Simulation summary

CuPdP2O7 [C2/c]
functional: HSE
calculated band gap: 3.2 eV

NaCl-type YSb
functional: HSEsol
isotropic shear modulus: 41.9 GPa
isotropic Young's modulus: 104 GPa
isotropic Poisson's ratio: 0.243
elastic constant C11: 166 GPa
elastic constant C12: 18.5 GPa
elastic constant C13: 18.5 GPa

BIBO (BiB3O6)
functional: r²SCAN
mean electron effective mass: 0.88 m_e

BaAl4S7 [Pmn21], S-on-Al antisite (S_Al), 4b site (0.25, 0.18, 0.42)
functional: r2SCAN with HSE06 band edges
remark: further charges may be stable
transition level above valence band (+3/+2): 0.51 eV
transition level below conduction band (+3/+2): 3.64 eV
transition level above valence band (+2/+1): 0.53 eV
transition level below conduction band (+2/+1): 3.62 eV
transition level above valence band (+1/0): 1.06 eV
transition level below conduction band (+1/0): 3.09 eV